formula  symmetry  method  remark  net magnetisation per formula unit [μ_B]
Mo3MnIr12  P-6m2  r²SCAN  the magnetic order is undecided  0.00
CoZn  Pmma, orthorhombic  PBEsol  -  0.00
Cr9Ag2CuO16  P-4m2, tetragonal  PBE+U  another spin order may be lower  25.00
Er2BiS2  I4/mmm  LDA  another spin order may be lower  5.33
Fe2SeTe  P-6m2, hexagonal  PBE  another spin order may be lower  4.56
Ta5Sb4  I4/m, tetragonal  r²SCAN  -  0.00
BiMnS3  C2/m, monoclinic  LDA  -  0.00
LiAuGa  P63/mmc, hexagonal  PBEsol  -  0.00
MnNi2Pt9  P-3m1, trigonal  PBEsol  another spin order may be lower  6.21
NaRa2CuO4  I4/mmm, tetragonal  r²SCAN  -  0.00
NaPdGa  P4/nmm, tetragonal  r2SCAN+rVV10  -  0.00
Sc2C  R-3m, rhombohedral  r²SCAN  the magnetic order is undecided  0.17
defect chalcopyrite ZnGa2S4  -  HSE06  -  0.00
BaZnO2  P3121  HSE06  -  0.00
Pd2S  P-43m, cubic  r2SCAN+rVV10  -  0.00
RbSnAs  P63mc, hexagonal  PBE  -  0.00